Formula; Symmetry; Theory; Result
fcc platinum; -; GFN1-xTB (tight binding); "unit cell volume 69.11 Å³; number of atoms in the cell 4"
BaYbLuNiO5; Imm2; MACE-MPA-0 (machine-learned potential); "unit cell volume (Z = 2) 238.6 Å³; volume per atom 13.25 Å³"
bcc sulfur(VI) fluoride; Im-3m, cubic; PET-OMAD-S+D3(BJ) (machine-learned potential); "unit cell volume 206.1 Å³; number of formula units Z 2; volume per atom 14.72 Å³"
Ca16NiSi7O32; P1, triclinic; r²SCAN; unit cell volume (56 atoms) 690.5 Å³